formula, symmetry, case, functional, surface energy [J/m²]
(10-17) rhombohedral Ni3Al2Si3 surface, "R3m, rhombohedral", no spin, DFT (r2SCAN), 1.50